First-principles data

## ZnCaSrN2 [Cmcm]
DFT-LDA results
hole mass (harmonic mean over directions): 0.772 m_e
energy of mixing from Ca2ZnN2 and Sr2ZnN2 in the I4/mmm structure: 26.00 meV/atom